Computed values

compound, space group, system, theory, heat of formation [eV atom⁻¹], experiment
Cs2NiFeO4, C2, -, r2SCAN+U, -1.47, -
Ac4C2Cl5, Immm, -, r2SCAN+rVV10, -1.93, -
Li2O2·2H2O, Immm, -, r2SCAN meta-GGA, -1.20, -
YFe2Co3, P6/mmm, -, r2SCAN meta-GGA, -0.15, -
BaF2, P-62m, -, r2SCAN meta-GGA, -4.16, BaF2 (Fm-3m): formation enthalpy -1207.1 kJ/mol (298 K)
ScMo2Fe6Ga4, Immm, -, r2SCAN meta-GGA, -0.13, -
NaAgPb2, Cmcm, -, r2SCAN meta-GGA, -0.02, -
stibnite Sb2S3, Pnma, spin polarization neglected, r2SCAN+rVV10, -0.32, Sb2S3 (Pnma): formation enthalpy -36 kcal/mol (298 K)
WS4, Cm, -, r2SCAN+rVV10, -0.50, -
Re2O7, C2/m, -, r2SCAN+rVV10, -1.60, Re2O7 (P212121): formation enthalpy -1240.1 kJ/mol (298 K)
Nb2Br7F3, C2, -, r2SCAN+rVV10, -1.70, -
NaLiIn2, F-43m, -, DFT (PBE), -0.19, -
BiAsO4, P4/nbm, -, r2SCAN meta-GGA, -1.39, BiAsO4 (phase not stated): formation enthalpy -795.21 kJ/mol (298.15 K)
Y2GeI2, R-3m, -, r2SCAN+D4, -1.45, -
chalcopyrite CdGeP2, I-42d, -, DFT (PBEsol), -0.09, formation enthalpy -97.2 kJ/mol
VCrBe4, F-43m, -, r2SCAN meta-GGA, -0.25, -
TaWSi4, P4/mmm, -, r2SCAN meta-GGA, -0.35, -
Th2VN3, Immm, -, r2SCAN meta-GGA, -1.69, -
CsHg3SbO6, R-3, -, r2SCAN+rVV10, -1.00, -
Na3GaAl2F12, C2, -, r2SCAN meta-GGA, -3.37, -
Ba2La6O11, R-3m, -, r2SCAN+rVV10, -3.54, -
Tl2Pt3S4, Fmmm, -, r2SCAN+rVV10, -0.42, -
CaYPtZn, F-43m, -, DFT (PBEsol), -0.65, -
Ga2InAs2Sb, I-4m2, -, MACE-MPA-0 (machine-learned potential), -0.23, -